Simulation summary

Compound  Space group  Method  Vibrational Helmholtz free energy at 50 K [meV atom⁻¹]  Vibrational Helmholtz free energy at 100 K [meV atom⁻¹]  Vibrational Helmholtz free energy at 200 K [meV atom⁻¹]  Vibrational Helmholtz free energy at 298 K [meV atom⁻¹]  Vibrational Helmholtz free energy at 600 K [meV atom⁻¹]  Vibrational Helmholtz free energy at 1000 K [meV atom⁻¹]
MgV4O9  P4/n  r²SCAN+U  75  74  66  52  -28  -187